Computed values

Compound & Space group & Functional & Result \\
\hline
MoCrRh2 & I4/mmm & r2SCAN with spin–orbit coupling & m$_L$(Mo) with spins along the c direction -0.026 Bohr magnetons \\
Fe$_4$Cu$_3$LuO$_{12}$ & Im-3, No. 204 & r2SCAN with spin–orbit coupling & Fe orbital magnetic moment (spin quantization axis along a) 0.014 Bohr magnetons \\
RuRh$_2$Ba$_3$O$_9$ & R3m, No. 160 & r2SCAN with spin–orbit coupling & m$_L$(Ru) with spins along the c direction -0.008 Bohr magnetons; Ru orbital magnetic moment (spin quantization axis along a) -0.023 Bohr magnetons \\
CuTiSc$_2$ & P4/mmm, No. 123 & r2SCAN with spin–orbit coupling & m$_L$(Cu) with spins along the c direction 0.000 Bohr magnetons; Cu orbital magnetic moment (spin quantization axis along a) 0.005 Bohr magnetons \\
Pt$_2$Pd$_5$Ni$_4$ & C2/m, No. 12 & r2SCAN with spin–orbit coupling & Pt orbital moment for magnetization along [1 0 −0.16] 0.110 Bohr magnetons; m$_{orb}$(Pt) for M ∥ b 0.114 Bohr magnetons \\
LaMn2Pt3 & P6/mmm & r2SCAN with spin–orbit coupling & Pt orbital magnetic moment (spin quantization axis along a) 0.041 Bohr magnetons \\
Sc2CoAg & P4/mmm & r2SCAN with spin–orbit coupling & m$_L$(Co) with spins along the c direction 0.044 Bohr magnetons; Co orbital magnetic moment (spin quantization axis along a) 0.047 Bohr magnetons \\
Sc4Co3Pt & Pmmm & r2SCAN with spin–orbit coupling & m$_{orb}$(Pt) for M ∥ b 0.022 Bohr magnetons \\
Ta$_3$MnCa$_4$N$_8$ & R-3m, No. 166 & r2SCAN with spin–orbit coupling & m$_L$(Ta) with spins along the c direction -0.003 Bohr magnetons; Ta orbital moment for magnetization along [210] -0.005 Bohr magnetons \\
AlPd$_6$Ni & Cmmm, No. 65 & r2SCAN with spin–orbit coupling & m$_L$(Ni) with spins along the c direction 0.082 Bohr magnetons \\
LaMn3Rh4O12 & Im-3 & r2SCAN with spin–orbit coupling & Mn orbital magnetic moment (spin quantization axis along a) -0.005 Bohr magnetons \\
TiV2Te6 & C2/m & r2SCAN with spin–orbit coupling & m$_{orb}$(V) for M ∥ b -0.017 Bohr magnetons \\
NiCoSr & Imma, No. 74 & r2SCAN with spin–orbit coupling & m$_L$(Ni) with spins along the c direction 0.021 Bohr magnetons; m$_L$(Co) with spins along the c direction 0.082 Bohr magnetons \\
AlMoFe$_2$ & Fm-3m, No. 225 & r2SCAN with spin–orbit coupling & Fe orbital magnetic moment (spin quantization axis along a) 0.048 Bohr magnetons \\
CrSbO4 & I-4m2 & r2SCAN with spin–orbit coupling & m$_L$(Cr) with spins along the c direction -0.027 Bohr magnetons; Cr orbital magnetic moment (spin quantization axis along a) -0.027 Bohr magnetons \\
Co$_6$Y$_{12}$Ge & Im-3, No. 204 & r2SCAN with spin–orbit coupling & Y orbital magnetic moment (spin quantization axis along a) -0.004 Bohr magnetons; Co orbital magnetic moment (spin quantization axis along a) 0.042 Bohr magnetons \\
VRh$_2$Si & I4/mmm, No. 139 & r2SCAN with spin–orbit coupling & m$_L$(Rh) with spins along the c direction -0.001 Bohr magnetons; Rh orbital magnetic moment (spin quantization axis along a) -0.003 Bohr magnetons; V orbital magnetic moment (spin quantization axis along a) 0.003 Bohr magnetons \\
InCo$_2$Hf$_2$ & Immm, No. 71 & r2SCAN with spin–orbit coupling & m$_{orb}$(Co) for M ∥ b 0.075 Bohr magnetons; m$_{orb}$(In) for M ∥ b -0.001 Bohr magnetons; Co orbital magnetic moment (spin quantization axis along a) 0.059 Bohr magnetons; In orbital magnetic moment (spin quantization axis along a) -0.003 Bohr magnetons \\
CuRh$_{14}$Mn & P4/mmm, No. 123 & r2SCAN with spin–orbit coupling & m$_L$(Cu) with spins along the c direction 0.005 Bohr magnetons; Cu orbital magnetic moment (spin quantization axis along a) 0.000 Bohr magnetons \\
Ba2La4CuPtO10 & Cmmm & r2SCAN with spin–orbit coupling & m$_{orb}$(Cu) for M ∥ b 0.020 Bohr magnetons; m$_L$(Cu) with spins along the c direction 0.021 Bohr magnetons \\
Pd$_6$CoMg & P4/mmm, No. 123 & r2SCAN with spin–orbit coupling & m$_L$(Co) with spins along the c direction 0.080 Bohr magnetons; Co orbital magnetic moment (spin quantization axis along a) 0.082 Bohr magnetons \\
SnCrPtO$_6$ & P4$_2$nm, No. 102 & r2SCAN with spin–orbit coupling & m$_L$(Pt) with spins along the c direction 0.003 Bohr magnetons; m$_L$(Cr) with spins along the c direction -0.051 Bohr magnetons; Cr orbital magnetic moment (spin quantization axis along a) -0.034 Bohr magnetons \\
AuNiTi$_4$ & P4/mmm, No. 123 & r2SCAN with spin–orbit coupling & m$_L$(Ni) with spins along the c direction 0.008 Bohr magnetons \\
Co$_4$La$_3$Ge$_4$ & I-43m, No. 217 & r2SCAN with spin–orbit coupling & La orbital magnetic moment (spin quantization axis along a) -0.004 Bohr magnetons; Co orbital magnetic moment (spin quantization axis along a) 0.042 Bohr magnetons \\